{"formula": "tetragonal ZnMn₃Te₄", "sg": "I-42m", "xc": "r²SCAN+rVV10", "atomic volume [Å^3/atom]": 28.5}
{"formula": "cubic ordered CuI₀.₇₅Cl₀.₂₅", "sg": "P-43m", "xc": "PET-OMAD-S (machine-learned potential)", "shear modulus (VRH average) [GPa]": 16.18, "E_VRH [GPa]": 43.81, "maximum phonon frequency at Γ (simulation cell) [1/cm]": 197.1, "ΔE_mix vs. F-43m CuI and F-43m CuCl [meV per atom]": 20.93, "isotropic Poisson ratio (VRH)": 0.354, "speed of sound (longitudinal, polycrystalline) [km/s]": 3.539}
{"formula": "orthorhombic Cs₂Pt₃Se₄", "sg": "Fmmm", "xc": "PBE", "calculated density [g cm⁻³]": 6.84, "formation energy with respect to competing phases [meV per atom]": -21, "cohesive energy per atom [eV/atom]": 3.89}
{"formula": "tetragonal Sr₂Bi₅O₈Cl₃", "sg": "P4/mmm", "xc": "r²SCAN+rVV10", "theoretical smallest direct gap [eV]": 1.02}
{"formula": "orthorhombic KTlAl₂F₈", "sg": "Cmmm", "xc": "vdW-DF-cx", "effective mass of electrons [m₀]": 0.73}
{"formula": "tetragonal SiO₂", "sg": "I4₁/amd", "xc": "PBEsol", "low-frequency dielectric constant": 8.9, "experiment": "SiO2 (phase not stated): static permittivity = 3.9"}
{"formula": "tetragonal Zr₂Cu", "sg": "I4/mmm", "xc": "r²SCAN", "r2SCAN square-wire resistivity ρ (w = 8 nm, T = 300 K) [micro-ohm cm]": 49.4}
{"formula": "HfTaRu2", "sg": "Fm-3m", "xc": "r²SCAN", "remark": "the magnetic order is undecided", "maximum local magnetic moment [Bohr magnetons]": 0.20, "magnetic polarization J [T]": 0.06, "magnitude of the spin polarisation P at the Fermi energy [%]": 41, "FM stabilisation energy against the most favourable competing order [meV per magnetic atom]": 0.3}